Calculated properties

1. C12H12ClFN2O3 (P-1): r2SCAN+rVV10 nearest-neighbour H–N distance 1.03 Å, nearest-neighbour C–H distance 1.08 Å, nearest-neighbour C–O distance 1.22 Å, minimum N–N interatomic distance 1.29 Å, nearest-neighbour C–N distance 1.32 Å, nearest-neighbour C–F distance 1.35 Å
2. cubic SrSnB12 (Fm-3m): r²SCAN minimum B–B interatomic distance 1.70 Å, nearest-neighbour Sn–B distance 3.08 Å, nearest-neighbour Sr–B distance 3.08 Å
3. Na3ScNp2S6 (C2/m): r²SCAN nearest-neighbour Sc–S distance 2.63 Å, nearest-neighbour Np–S distance 2.80 Å, nearest-neighbour Na–S distance 2.88 Å
4. orthorhombic Ca2ZnSn (Amm2): r²SCAN nearest-neighbour Zn–Sn distance 2.71 Å, nearest-neighbour Ca–Sn distance 3.28 Å, nearest-neighbour Ca–Zn distance 3.28 Å
5. Y2Ni3AuGe4 (P-4m2): r²SCAN nearest-neighbour Ni–Ge distance 2.30 Å, nearest-neighbour Au–Ge distance 2.52 Å, nearest-neighbour Y–Ge distance 3.10 Å
6. monoclinic CsTiI3 (C2/c): r2SCAN+U+rVV10 nearest-neighbour Ti–I distance 2.92 Å, nearest-neighbour Cs–I distance 4.09 Å
7. orthorhombic CeTcSi (Pnma): r²SCAN nearest-neighbour Tc–Si distance 2.47 Å, nearest-neighbour Ce–Tc distance 2.85 Å
8. Ti3SBr7 (P3m1): r2SCAN+U+rVV10 nearest-neighbour Ti–S distance 2.42 Å, nearest-neighbour Ti–Br distance 2.59 Å
9. tetragonal ordered Ta0.5Nb0.5Rh (P4/mmm): r²SCAN nearest-neighbour Nb–Rh distance 2.78 Å, nearest-neighbour Ta–Rh distance 2.78 Å
10. orthorhombic Cs2RbSrBr5 (Immm): r2SCAN+rVV10 nearest-neighbour Sr–Br distance 2.87 Å, nearest-neighbour Cs–Br distance 3.54 Å, nearest-neighbour Rb–Br distance 4.04 Å
11. triclinic K2AgAcF8 (P-1): r²SCAN nearest-neighbour Ag–F distance 1.93 Å, nearest-neighbour Ac–F distance 2.39 Å, nearest-neighbour K–F distance 2.55 Å
12. monoclinic Rb2KTmF6 (C2/m): r²SCAN nearest-neighbour Tm–F distance 2.13 Å, nearest-neighbour K–F distance 2.57 Å, nearest-neighbour Rb–F distance 2.79 Å
13. orthorhombic ordered W0.25Mo0.75 (Immm): r²SCAN minimum Mo–Mo interatomic distance 2.73 Å, nearest-neighbour W–Mo distance 2.73 Å
14. orthorhombic MoPd3 (Pmmn): r²SCAN nearest-neighbour Mo–Pd distance 2.70 Å, minimum Pd–Pd interatomic distance 2.70 Å
15. hexagonal Cu10Si3 (P6_3/m): r²SCAN minimum Cu–Cu interatomic distance 2.35 Å, nearest-neighbour Cu–Si distance 2.43 Å
16. Cs2LiTbCl6 (Fm-3m): r2SCAN+rVV10 nearest-neighbour Li–Cl distance 2.57 Å, nearest-neighbour Tb–Cl distance 2.63 Å, nearest-neighbour Cs–Cl distance 3.68 Å
17. orthorhombic SrCu2SeS (Cmcm): r²SCAN nearest-neighbour Cu–S distance 2.32 Å, nearest-neighbour Cu–Se distance 2.59 Å, nearest-neighbour Sr–S distance 2.90 Å
18. monoclinic Cs2ReO2S2 (C2/c): r2SCAN+rVV10 nearest-neighbour Re–O distance 1.75 Å, nearest-neighbour Re–S distance 2.22 Å, nearest-neighbour Cs–O distance 2.95 Å
19. tetragonal Zr2Pd3Cu (P4mm): r²SCAN nearest-neighbour Pd–Cu distance 2.75 Å, nearest-neighbour Zr–Pd distance 2.75 Å
20. C6H8FNO2 (P212121): r2SCAN+rVV10 nearest-neighbour H–N distance 1.02 Å, nearest-neighbour C–H distance 1.09 Å, nearest-neighbour C–O distance 1.41 Å, nearest-neighbour C–F distance 1.42 Å
21. monoclinic Mn4Pd5Au (C2/m): r²SCAN nearest-neighbour Mn–Pd distance 2.66 Å, nearest-neighbour Pd–Au distance 2.74 Å
22. rhombohedral lead titanate (R-3c): r²SCAN nearest-neighbour Ti–O distance 1.97 Å, nearest-neighbour Pb–O distance 2.68 Å
23. cubic RhPd3 (Pm-3m): r²SCAN nearest-neighbour Rh–Pd distance 2.75 Å
24. monoclinic Bi2SbS4I (C2/m): r2SCAN+rVV10 nearest-neighbour Bi–S distance 2.68 Å, nearest-neighbour Sb–S distance 2.75 Å, nearest-neighbour Bi–I distance 3.40 Å